Calculated properties

DFT (r2SCAN) predicts that Y3Ag4In2 (C2/m) has a formation energy of -0.41 eV/atom.